DFT results

AlPO4 in P21 was studied in r2SCAN, where its cell volume (12 atoms) equals 164.2 Å³.
Within MACE-MPA-0 (machine-learned potential), AlCu in C2/m is found to have a cell volume of 216.3 Å³, a number of formula units Z of 8 and a volume per atom of 13.52 Å³.
rock-salt SnSb in Fm-3m was studied in WC, where its cell volume equals 225.8 Å³ and its number of formula units Z equals 4.
CoAg2 in No. 225 was studied in EAM (force field), where its cell volume equals 212.3 Å³, its number of atoms in the cell equals 12 and its volume per atom equals 17.69 Å³.
zinc-blende GaN in F-43m was studied in r2SCAN, where its cell volume equals 91.56 Å³ and its number of formula units Z equals 4.
PtCo3SiGe3 in No. 6 was studied in vdW-DF2, where its cell volume equals 123.8 Å³, its number of atoms in the cell equals 8 and its volume per atom equals 15.48 Å³.
Within HSE06, VCo4Al3 in P4/mmm is found to have a cell volume (8 atoms) of 93.51 Å³.
Gd3O in No. 182 was studied in r2SCAN, where its cell volume equals 192.5 Å³, its number of atoms in the cell equals 8 and its volume per atom equals 24.06 Å³.